Compound  Space group  System  Method  Electron effective mass m* [mₑ]
trigonal Mg₂CaSb₂  P3̄m1  -1% isotropic strain within the (0001) plane  PBEsol  0.30